Calculated properties

r2SCAN predicts that LuRuCH (Pmmm, #47) has a cell volume V (4 atoms) of 47.20 Å³.